First-principles data

Within r2SCAN, Sr2(SeO4)F2 [C2/c, no. 15] (T = 600 K) is found to have a frequency below which heat is carried in 100 nm grains (50%) of 63 cm-1 and a frequency below which heat is carried in 100 nm grains (90%) of 345 cm-1. AlSbO4 [Cmmm, no. 65] (T = 300 K) was studied in r2SCAN, where its frequency below which heat is carried in 100 nm grains (50%) equals 177 cm-1 and its frequency below which heat is carried in 100 nm grains (90%) equals 364 cm-1. orthorhombic BaGe2 (T = 600 K) was studied in r2SCAN, where its frequency below which heat is carried in 100 nm grains (50%) equals 32 cm-1 and its frequency below which heat is carried in 100 nm grains (90%) equals 62 cm-1. Within r2SCAN, AgFeCr4Se8 [F-43m, no. 216] (T = 600 K) is found to have a frequency below which heat is carried in 100 nm grains (50%) of 44 cm-1 and a frequency below which heat is carried in 100 nm grains (90%) of 122 cm-1. LaZnAsO [R-3m] (at 600 K) was studied in r2SCAN, where its frequency below which heat is carried in 100 nm grains (50%) equals 63 cm-1 and its frequency below which heat is carried in 100 nm grains (90%) equals 132 cm-1. Within r2SCAN, TaMnFeSn [F-43m, no. 216] (T = 600 K) is found to have a frequency below which heat is carried in 100 nm grains (50%) of 78 cm-1 and a frequency below which heat is carried in 100 nm grains (90%) of 135 cm-1. BeS [P6_3mc, no. 186] (T = 600 K) was studied in r2SCAN, where its frequency below which heat is carried in 100 nm grains (50%) equals 195 cm-1 and its frequency below which heat is carried in 100 nm grains (90%) equals 285 cm-1. Within r2SCAN, A-type Y2O3 [P-3m1] (at 300 K) is found to have a frequency below which heat is carried in 100 nm grains (50%) of 111 cm-1 and a frequency below which heat is carried in 100 nm grains (90%) of 366 cm-1. glaserite-type Na3Fe(PO4)2 (T = 300 K) was studied in r2SCAN+U, where its frequency below which heat is carried in 100 nm grains (50%) equals 78 cm-1 and its frequency below which heat is carried in 100 nm grains (90%) equals 297 cm-1. ZrPdSn [F-43m, no. 216] (T = 600 K) was studied in r2SCAN, where its frequency below which heat is carried in 100 nm grains (50%) equals 88 cm-1 and its frequency below which heat is carried in 100 nm grains (90%) equals 160 cm-1. Within r2SCAN, Rb2CeO3 [C2/m, no. 12] (T = 300 K) is found to have a frequency below which heat is carried in 100 nm grains (50%) of 80 cm-1 and a frequency below which heat is carried in 100 nm grains (90%) of 288 cm-1. SrLa2HfO6 [R3, no. 146] (T = 600 K) was studied in r2SCAN, where its frequency below which heat is carried in 100 nm grains (50%) equals 52 cm-1 and its frequency below which heat is carried in 100 nm grains (90%) equals 148 cm-1. Within r2SCAN, Fe3Al2Si3 [P-1, no. 2] (T = 600 K) is found to have a frequency below which heat is carried in 100 nm grains (50%) of 115 cm-1 and a frequency below which heat is carried in 100 nm grains (90%) of 302 cm-1. LiTaTeO6 [R3, no. 146] (T = 300 K) was studied in r2SCAN, where its frequency below which heat is carried in 100 nm grains (50%) equals 101 cm-1 and its frequency below which heat is carried in 100 nm grains (90%) equals 207 cm-1. Within r2SCAN+U, Ca2MoO4 [Pbca, no. 61] (T = 300 K) is found to have a frequency below which heat is carried in 100 nm grains (50%) of 88 cm-1 and a frequency below which heat is carried in 100 nm grains (90%) of 242 cm-1. CsLuW2O8 [P2/c] (at 600 K) was studied in r2SCAN, where its frequency below which heat is carried in 100 nm grains (50%) equals 62 cm-1 and its frequency below which heat is carried in 100 nm grains (90%) equals 629 cm-1. Within r2SCAN+rVV10, SnSe2 [R-3m, no. 166] (T = 300 K) is found to have a frequency below which heat is carried in 100 nm grains (50%) of 69 cm-1 and a frequency below which heat is carried in 100 nm grains (90%) of 137 cm-1. Within r2SCAN+rVV10, Rb2PbThSe4 [P2/m, no. 10] (T = 300 K) is found to have a frequency below which heat is carried in 100 nm grains (50%) of 38 cm-1 and a frequency below which heat is carried in 100 nm grains (90%) of 104 cm-1. Within r2SCAN+U, alpha-Co2P2O7 [P21/c] (at 300 K) is found to have a frequency below which heat is carried in 100 nm grains (50%) of 72 cm-1 and a frequency below which heat is carried in 100 nm grains (90%) of 203 cm-1. Within r2SCAN, β-CaAlF5 (T = 300 K) is found to have a frequency below which heat is carried in 100 nm grains (50%) of 102 cm-1 and a frequency below which heat is carried in 100 nm grains (90%) of 458 cm-1. Within r2SCAN, BiGeSbO6 [P312, no. 149] (T = 300 K) is found to have a frequency below which heat is carried in 100 nm grains (50%) of 101 cm-1 and a frequency below which heat is carried in 100 nm grains (90%) of 350 cm-1. Within r2SCAN, LaGeSbO6 [P312, no. 149] (T = 300 K) is found to have a frequency below which heat is carried in 100 nm grains (50%) of 85 cm-1 and a frequency below which heat is carried in 100 nm grains (90%) of 300 cm-1. Within r2SCAN, Ba3Sc2TeO9 [P6_3mc, no. 186] (T = 600 K) is found to have a frequency below which heat is carried in 100 nm grains (50%) of 62 cm-1 and a frequency below which heat is carried in 100 nm grains (90%) of 346 cm-1. CuNi2TeO6 [P1] (at 600 K) was studied in r2SCAN+U, where its frequency below which heat is carried in 100 nm grains (50%) equals 84 cm-1 and its frequency below which heat is carried in 100 nm grains (90%) equals 179 cm-1. Sr4SiP4 [P4_2/nmc, no. 137] (T = 300 K) was studied in r2SCAN+rVV10, where its frequency below which heat is carried in 100 nm grains (50%) equals 55 cm-1 and its frequency below which heat is carried in 100 nm grains (90%) equals 118 cm-1. ScAuGe [F-43m, no. 216] (T = 600 K) was studied in r2SCAN, where its frequency below which heat is carried in 100 nm grains (50%) equals 49 cm-1 and its frequency below which heat is carried in 100 nm grains (90%) equals 86 cm-1. Within r2SCAN, Sr2GeO4 [I4/mmm, no. 139] (T = 600 K) is found to have a frequency below which heat is carried in 100 nm grains (50%) of 98 cm-1 and a frequency below which heat is carried in 100 nm grains (90%) of 385 cm-1. Within r2SCAN+rVV10, ZnMnCr4Te8 [F-43m, no. 216] (T = 300 K) is found to have a frequency below which heat is carried in 100 nm grains (50%) of 47 cm-1 and a frequency below which heat is carried in 100 nm grains (90%) of 88 cm-1. RuSi4P4 [P1, no. 1] (T = 600 K) was studied in r2SCAN, where its frequency below which heat is carried in 100 nm grains (50%) equals 119 cm-1 and its frequency below which heat is carried in 100 nm grains (90%) equals 211 cm-1. ZnAuF6 [P2_1/c, no. 14] (T = 300 K) was studied in r2SCAN, where its frequency below which heat is carried in 100 nm grains (50%) equals 51 cm-1 and its frequency below which heat is carried in 100 nm grains (90%) equals 120 cm-1.